ZrCuGe in I4/mmm, no. 139
functional: r2SCAN meta-GGA
shear modulus: 85.9 GPa
Young's modulus: 214 GPa
Poisson's ratio σ: 0.25
crystal density: 7.71 g/cc
K: 141 GPa
universal anisotropy index A^U: 0.36